DFT results

crystal	space group	theory	result
TaTi4Ge5	#123	PBEsol+DMFT	electronic heat capacity coefficient γ 17.52 mJ/(mol K²)
NiFeSi	#194	r2SCAN meta-GGA	energy above hull 41 meV/atom; cohesive energy 5.01 eV/atom; states at Fermi level 0.49 per eV per atom; unenhanced Sommerfeld coefficient 3.48 mJ/(mol K²); density 7.07 g/cm³